{"formula": "hexagonal Re₆OsIr", "sg": "P6̄m2", "case": "element: Ir", "xc": "r2SCAN, with a core hole", "average Ir 4f7/2 core-electron binding energy (CEBE) in the core-hole approach [eV]": 60.58, "span of 4f7/2 XPS binding energies over all iridium sites [eV]": 0.00}